Within MACE-MPA-0 (machine-learned potential), SrMn₃O₄ (space group Cmmm, #65) is found to have a polycrystalline shear modulus in the Voigt-Reuss-Hill approximation of 34.66 GPa, a Young's modulus (Voigt–Reuss–Hill average) of 89.84 GPa, an isotropic Poisson ratio (VRH) of 0.296, a longitudinal wave velocity of the polycrystalline aggregate of 5.289 km s⁻¹, a polycrystalline transverse sound velocity of 2.847 km s⁻¹ and a Debye temperature derived from elastic moduli of 380.7 K.

Within r2SCAN, SrZnSi₂ (space group Cmcm, #63) is found to have an electric field gradient V_zz at Sr of -1.86 ×10²¹ V/m², a quadrupole asymmetry parameter for strontium of 0.33, a magnitude of C_Q(Sr) of 13.7 MHz, a highest Sr NQR frequency of 2.26 MHz, an electric field gradient V_zz at Zn of 2.14 ×10²¹ V/m² and a quadrupole asymmetry parameter for zinc of 0.70.

Within r2SCAN, La4MnOSe6 (space group P63mc) is found to have an rms displacement of La along c at 298 K of 0.097 Å, an rms thermal displacement of La atoms normal to the c axis at 298 K of 0.119 Å, an rms displacement of Mn along c at 298 K of 0.124 Å, an rms thermal displacement of Mn atoms normal to the c axis at 298 K of 0.122 Å, an rms displacement of O along c at 298 K of 0.094 Å and an rms thermal displacement of O atoms normal to the c axis at 298 K of 0.092 Å.

C₆H₈AgIN₂ (space group P1̄, #2) was studied in r²SCAN+rVV10, where its elastic shear modulus equals 4.2 GPa, its modulus of elasticity equals 11.3 GPa, its lateral contraction ratio ν equals 0.35, its ρ_calc equals 2.76 g cm⁻³, its modulus of hydrostatic compression equals 12.0 GPa and its elastic anisotropy index Aᵁ equals 5.2.

Rb2ScNpTe4 (space group P2/m) was studied in r²SCAN+rVV10, where its mean Rb Bader volume equals 29.7 Å3, its mean Sc Bader volume equals 12.5 Å3, its mean Np Bader volume equals 23.8 Å3 and its mean Te Bader volume equals 48.6 Å3.

Within r2SCAN, Rh₇Ga (space group Fm3̄m, #225) is found to have a lattice parameter a of 7.598 Å, a ρ_calc of 11.96 g cm⁻³ and an average nearest-neighbor distance of 2.686 Å.

Within r²SCAN+rVV10, Ra₂SrBi₂ (space group Cmc2₁, #36) is found to have a formation energy relative to the convex hull of 16 meV per atom, a crystal binding energy relative to isolated atoms of 3.13 eV/atom, a ρ_calc of 6.58 g cm⁻³ and a formation energy with SOC of -1.042 eV/atom.

Within r2SCAN, Au₂PdGa (space group P4/mmm, #123) is found to have a shortest Au–Ga distance of 2.83 Å and a shortest Au–Pd distance of 2.83 Å.

Within HSE06, MgAl₂SnAs₄ (space group I4̄2m, #121) is found to have a calculated minimum vertical gap between the valence and conduction bands of 1.96 eV.

BaSiF6 (space group R-3m) was studied in r2SCAN, where its frequency of the strongest IR mode equals 703 1/cm, its IR intensity of the most intense mode equals 1310 km/mol, its total integrated IR intensity equals 2616 km/mol and its highest polar LO phonon frequency equals 823 1/cm.

Within HSE06, C₁₄H₁₀N₄ (space group P1̄, #2) is found to have a calculated minimum vertical gap between the valence and conduction bands of 3.54 eV and a calculated fundamental gap including spin–orbit effects of 3.46 eV.

NaAg3TiS4 (space group P-43m) was studied in r²SCAN + spin-orbit coupling, where its depth of the split-off band below the valence-band maximum equals 0.073 eV, its VB spin splitting equals 0.00 meV and its conduction-band spin splitting Δ_c equals 0.00 meV.

Rh₂IrTe₆ (space group C2/m, #12) was studied in r2SCAN, where its interband contribution to ε_2 at 0.5 eV equals 16, its interband contribution to ε_2 at 0.75 eV equals 23, its interband contribution to ε_2 at 1 eV equals 17, its interband contribution to ε_2 at 1.25 eV equals 21, its interband contribution to ε_2 at 1.5 eV equals 20 and its interband contribution to ε_2 at 2 eV equals 24.

Cu₃MoTe₄ (space group P4̄3m, #215) was studied in PBEsol+DMFT at 600 K with a fixed double counting, where its proportion of states on the magnetic ions at the poorer edge of the DMFT band gap, defined as 0 if the gap is absent or set by a broad band equals 0.00 %.

RbMn(CO₃)₂ (space group P1̄, #2) was studied in HSE06, where its maximum absolute site-projected moment within Mn spheres equals 3.39 μB.

Within r²SCAN+U shifted to the HSE06 gap, BiNiAtO₆ (space group P3̄1c, #163) is found to have a refractive index perpendicular to the c axis at 589 nm of 2.30 and a real part of the refractive index for E ∥ c at 589 nm of 2.33.

A nanosheet of CdBr₂ (space group P6₃mc, #186) (thickness of 4 layers) was studied in PET-MAD-S 1.6+D3(BJ) (machine-learned potential), where its cleavage energy E_cl equals 0.2 J/m^2.

Within r2SCAN, Y₂Ru (space group I4/mcm, #140) is found to have an elastic constant C11 of 138 GPa, an elastic constant C12 of 65.0 GPa, an elastic constant C13 of 39.9 GPa, an elastic constant C33 of 140 GPa, an elastic constant C44 of 9.2 GPa and an elastic constant C66 of 41.0 GPa.

A (0001)-oriented surface of RbScO₂ (space group R3̄m, #166) (terminated by a half layer of Rb over O) was studied in r2SCAN (remark: The ionisation energy lies outside the usual range, so it may be wrong), where its γ_surf equals 0.6 J/m^2.

Be2TeS (space group I-42d) (at 300 K) was studied in r2SCAN, where its ω at 50% κ_ph accumulation (100 nm grains) equals 87 1/cm and its ω at 90% κ_ph accumulation (100 nm grains) equals 222 1/cm.

Hole transport in Ge₂TeSe (space group R3̄m, #166) was studied in HSE06 + spin-orbit coupling, where its thermopower at 600 K for a doping level of 1e+18 cm⁻³ equals 361 μV K⁻¹, its thermopower at 600 K for a doping level of 1e+19 cm⁻³ equals 206 μV K⁻¹, its thermopower at 600 K for a doping level of 1e+20 cm⁻³ equals 139 μV K⁻¹ and its thermopower at 600 K for a doping level of 1e+21 cm⁻³ equals 76 μV K⁻¹.

Within r2SCAN, K₆SrSi₄O₁₂ (space group C2/m, #12) is found to have a V/N of 16 Å3/atom.

Mg₂NiAu₄ (space group I4/mmm, #139) was studied in r2SCAN, where its DOS at the Fermi level (SOC included) equals 0.31 per eV per atom.

Within vdW-DF3-opt2, a thin (112̄0)-oriented layer of PtPd₂Te₆ (~10 Å slab cut parallel to the {10-10} planes of the hexagonal parent structure) is found to have a calculated energy band gap of 0.0 eV.